BiGaO3 (space group Pmc21) was studied in r2SCAN, where its volume of the unit cell equals 132.8 Å³ and its number of atoms in the cell equals 10.
Within MACE-MPA-0 (machine-learned potential), BaNiGe3 (space group I4mm) is found to have a unit cell volume (Z = 2) of 209.2 Å³.
Within r2SCAN, Sc6MnCo5 (space group Immm) is found to have a unit-cell volume of 385.9 Å³ and a number of formula units Z of 2.
Ti2Ge (space group I4/mcm) was studied in PET-MAD-S 1.6 (machine-learned potential), where its volume of the conventional unit cell equals 194.5 Å³ and its number of formula units Z equals 4.
Mg2SeTe (space group R3m) was studied in r2SCAN, where its cell volume (hexagonal axes) equals 358.6 Å³, its number of formula units Z equals 3 and its volume per atom equals 29.88 Å³.
Within r2SCAN, Mg2Co5GeB2 (space group P4/mbm) is found to have a cell volume V of 210.8 Å³ and a number of atoms in the cell of 20.
Within r2SCAN, Sr2IrPt3Tl4 (space group P-4m2) is found to have a volume of the unit cell of 239.6 Å³, a number of atoms in the cell of 10 and a volume per atom of 23.96 Å³.
K3TlTiO2F4 (space group I4mm) was studied in r2SCAN+rVV10, where its conventional cell volume (22 atoms) equals 362.6 Å³ and its volume per atom equals 16.48 Å³.
Within r2SCAN, EuIr3B2 (space group P6/mmm) is found to have a unit cell volume of 81.60 Å³ and a number of atoms in the cell of 6.
Sr2GaVO6 (space group Fm-3m) was studied in PBEsol, where its unit cell volume (40 atoms) equals 453.5 Å³ and its volume per atom equals 11.34 Å³.
Ba3AlO (space group Pm-3m) was studied in r2SCAN, where its unit cell volume equals 163.9 Å³ and its number of atoms in the cell equals 5.
Within PET-OMAD-S (machine-learned potential), AgZn5 (space group P4/mmm) is found to have a volume of the conventional unit cell of 86.54 Å³, a number of formula units Z of 1 and a volume per atom of 14.42 Å³.